[PBEsol] Ge3As4 (space group Fd-3m): unit cell volume = 1233 Å³, number of formula units Z = 8